DFT results

compound & symmetry & functional & remark & result \\
\hline
beta-GaAlO3 & - & PBEsol & - & unit-cell volume (Z = 4) 202.0 Å³ \\
trigonal Rb3BaZn2F9 & P-3m1, no. 164 & r2SCAN & - & unit-cell volume (15 atoms) 256.4 Å³ \\
hexagonal HfZr5N6 & P-6m2, no. 187 & HSE06 & - & unit-cell volume 141.9 Å³; number of formula units Z 1; volume per atom 11.83 Å³ \\
cubic TiCoCuZn & F-43m, no. 216 & GAM & doubtful & unit-cell volume (16 atoms) 213.8 Å³ \\
rhombohedral Li2TaBiSe6 & R-3, no. 148 & PET-OMat-S (machine-learned potential) & - & unit-cell volume (hexagonal axes, Z = 3) 719.0 Å³ \\
rhombohedral BaAc2Th2O8 & R-3m, no. 166 & r2SCAN & - & unit-cell volume (hexagonal axes) 667.7 Å³; number of formula units Z 3 \\
monoclinic Sc3PTe & P21/m, no. 11 & PET-MAD-S 1.6 (machine-learned potential) & - & unit-cell volume (10 atoms) 217.0 Å³ \\
W2RhPt6 & C2/m & r2SCAN & - & unit-cell volume (Z = 2) 271.8 Å³ \\
BaMgPtGe2 & I-4m2 & r2SCAN+SOC & - & unit-cell volume (Z = 2) 221.3 Å³; volume per atom 22.13 Å³ \\
zincblende cadmium(II) selenide & F-43m, no. 216 & bond-order (force field) & - & unit-cell volume 220.8 Å³; number of atoms in the cell 8 \\
tetragonal Zr4Co & I4/m, no. 87 & r2SCAN & - & unit-cell volume 205.5 Å³; number of atoms in the cell 10 \\
Ni2AgCu2 & I4mm & r2SCAN & - & unit-cell volume (10 atoms) 122.9 Å³ \\
CsPtO6I & P312 & LDA & - & unit-cell volume (Z = 1) 152.7 Å³ \\
Pt2Pd3 & I4/mmm & HSE06 & - & unit-cell volume 149.4 Å³; number of formula units Z 2 \\
HfZrSe4 & P-4m2 & r2SCAN+D3(BJ)+SOC & - & unit-cell volume 141.4 Å³; number of formula units Z 1 \\
orthorhombic barium manganese tetrafluoride (BaMnF4) & Cmc21, no. 36 & PBE+U & - & unit-cell volume (24 atoms) 399.6 Å³ \\
tetragonal strontium tin oxide (SrSnO3) & P4/mbm, no. 127 & PBE & - & unit-cell volume (Z = 2) 136.9 Å³; volume per atom 13.69 Å³ \\
tetragonal Pt5AgSi & P4/mmm, no. 123 & r2SCAN & - & unit-cell volume 109.4 Å³; number of formula units Z 1 \\
cubic Pd3Au & Fm-3m, no. 225 & EAM (force field) & - & unit-cell volume (16 atoms) 249.6 Å³; volume per atom 15.60 Å³ \\
TiNbRu4NiAl3 & Amm2 & PBE & - & unit-cell volume (Z = 2) 284.0 Å³; volume per atom 14.20 Å³ \\
hexagonal Li2O2 & P63/mmc & r2SCAN & - & unit-cell volume (8 atoms) 63.68 Å³ \\
tetragonal Y2PtO2 & I4/mmm, no. 139 & WC & - & unit-cell volume 166.8 Å³; number of atoms in the cell 10 \\
triclinic RbMgAsBr5Cl & P1, no. 1 & r2SCAN & - & unit-cell volume 308.3 Å³; number of atoms in the cell 9 \\
orthorhombic lanthanum aluminium oxide (LaAlO3) & Imma, no. 74 & PBEsol & - & unit-cell volume (Z = 4) 215.9 Å³; volume per atom 10.79 Å³ \\
Sr2CuInO3Se & P4/nmm & HSE06 & - & unit-cell volume 270.3 Å³; number of formula units Z 2; volume per atom 16.89 Å³ \\
rhombohedral Sc2PN & R-3m, no. 166 & optB88-vdW & - & unit-cell volume (hexagonal axes) 176.7 Å³; number of formula units Z 3 \\
tetragonal MnCoP & P4/nmm, no. 129 & PBEsol & - & unit-cell volume (Z = 2) 66.25 Å³ \\
Y2S2Te & Immm & HSE12 & - & unit-cell volume (Z = 2) 301.5 Å³; volume per atom 30.15 Å³ \\
rhombohedral Be2PI & R3m, no. 160 & PBE+D3(BJ) & - & unit-cell volume (hexagonal axes) 235.8 Å³; number of formula units Z 3; volume per atom 19.65 Å³ \\
rhombohedral RbU(BO3)2 & R-3, no. 148 & r2SCAN+U & - & unit-cell volume (hexagonal axes) 446.1 Å³; number of formula units Z 3; volume per atom 14.87 Å³ \\
K2MgH4 & I4/mmm & r2SCAN+rVV10 & - & unit-cell volume 213.4 Å³; number of atoms in the cell 14; volume per atom 15.24 Å³ \\
trigonal V6PN2 & P312, no. 149 & PBE & - & unit-cell volume 107.5 Å³; number of formula units Z 1; volume per atom 11.94 Å³ \\